According to r2SCAN+rVV10, orthorhombic LiSr2Ge3 in Fmmm, no. 69 has an intraband plasma frequency for a-axis polarisation of 1.66 eV, a Drude plasma frequency for E ∥ b of 1.15 eV, a plasma frequency along the c axis of 1.12 eV and a largest principal value of the plasma frequency tensor of 1.66 eV. At the r2SCAN+rVV10 level, hexagonal BiPd3Te2 in P63/mmc, no. 194 shows an intraband plasma frequency for a-axis polarisation of 5.02 eV, a Drude plasma frequency for E ∥ b of 5.02 eV, a plasma frequency along the c axis of 5.16 eV and a largest principal value of the plasma frequency tensor of 5.16 eV. According to DFT-r2SCAN, hexagonal ScPo in P63/mmc, no. 194 has an intraband plasma frequency for a-axis polarisation of 1.99 eV, a Drude plasma frequency for E ∥ b of 1.99 eV and a plasma frequency along the c axis of 3.93 eV.